Y6Co4NiPd in I4/mmm, -2.4% uniaxial strain along [100] | HISS | calculated band gap: 0.00 eV
Y3Si2 in Immm | r²SCAN | resistivity–mean free path product along the worst axis: 42.6 ×10⁻¹⁶ Ω m² | degree of spin polarization of the current: 21 %
trigonal RaIrPtSe₆ in P312, no. 149 | mBEEF | D(E) averaged from about 0.4 eV below to about 0.4 eV above E_F: 0.766 states/eV per atom
cubic NaBr (100)/kesterite Cu₂ZnGeTe₄ (001) junction | r2SCAN+rVV10 | ideal work of separation: 0.338 J/m2 | smallest cross-interface atomic separation: 2.68 Å | interfacial dipole: -0.808 eV
YSc2HfP4 in P2/m | r²SCAN | C11: 207 GPa | C12: 53.0 GPa | C13: 67.6 GPa | C22: 208 GPa | C23: 68.6 GPa | C33: 193 GPa
cubic neptunium monosulfide in Pm3̄m, no. 221, neutral vacancy on the Np sublattice (V_Np), simulation box of 32 atoms | r²SCAN | D(E) averaged from about 0.4 eV below to about 0.4 eV above E_F: 0.914 states/eV per atom | spin polarisation in the vicinity of the Fermi level: 80.27 % | cell spin magnetic moment: 70.65 μB | largest local spin magnetic moment μ_spin: 4.386 μB
Ge₂₉As₃₄S₃₇ glass | r2SCAN with HSE06's shift (remark: a learned potential made the glass) | refractive index at 1550 nm: 2.913
NbVW2 in F-43m | r²SCAN | bare Drude plasma energy: 7.45 eV | position of the lowest plasmon resonance: 15.40 eV | solar absorptance at zero transmittance: 35 % | visible light transmittance of a 10 nm film: 18 % | mean imaginary dielectric constant ε₂ due to interband transitions at wavelengths of 800 to 2500 nm: 28
oP₁₀-CrB₄ (001)/aragonite-type NdBO₃ (011) junction | r2SCAN+rVV10 (remark: this method failed a lab check: work of separation) | ideal work of separation: 1.02 J/m2
cubic spinel zinc indate, p-type carriers | r2SCAN + spin-orbit coupling (remark: The holes are so heavy that they may hop rather than move in bands, which the calculation assumes) | 300 K Seebeck coefficient when doped to 1e+18 carriers per cubic centimeter: 863 μV K⁻¹ | 300 K Seebeck coefficient when doped to 1e+19 carriers per cubic centimeter: 664 μV K⁻¹ | 300 K Seebeck coefficient when doped to 1e+20 carriers per cubic centimeter: 466 μV K⁻¹ | 300 K Seebeck coefficient when doped to 1e+21 carriers per cubic centimeter: 265 μV K⁻¹
monoclinic C₁₀H₁₀Cl₂Cr₂N₂O₆ in P2₁/c, no. 14 | r2SCAN+rVV10 | hole effective mass at 5° from the a axis: 7.2 m₀ | hole effective mass at 5° from the normal to the ab plane: 13 m₀
trigonal SrTiIrO₆ in P312, no. 149 | HSE06 | calculated minimum direct band gap: 2.13 eV
Tm3Pt in Pnma | r²SCAN | PDOS(E_F) of thulium 5d orbitals per eV per atom of Tm: 0.98 | PDOS(E_F) of platinum 5d orbitals per eV per atom of Pt: 0.15
rhombohedral La₃Mg₂Sb₃O₁₄ in R3̄m, no. 166, n-type conduction | r2SCAN + spin-orbit coupling | 600 K Seebeck coefficient when doped to 1e+18 carriers per cubic centimeter: -475 μV K⁻¹ | 600 K Seebeck coefficient when doped to 1e+19 carriers per cubic centimeter: -281 μV K⁻¹ | 600 K Seebeck coefficient when doped to 1e+20 carriers per cubic centimeter: -112 μV K⁻¹
W2Co3Si in P63/mmc | r2SCAN + spin-orbit coupling | orbital moment per Co atom (M ∥ c): 0.013 μB | Co orbital magnetic moment (spin quantization axis along a): 0.025 μB
monoclinic Pd₂PtGa₈ in C2/m, no. 12 | r²SCAN | g(E_F): 0.22 per eV per atom